First-principles data

At the GGA-PBE level, Rb₂Zn₃Se₄O₁₂ (P2₁/c) shows a cell volume V of 1593 Å³ and a number of formula units Z of 4.
At the BKS (force field) level, SiO₂ (P1) shows a cell volume V of 211.7 Å³ and a number of formula units Z of 4.